formula, space group, functional, energy of formation [eV per atom]
MnIrNiAl, Pmmm, DFT (PBEsol), -0.4
YAg(SeO4)2, "R-3, rhombohedral", r2SCAN meta-GGA, -1.3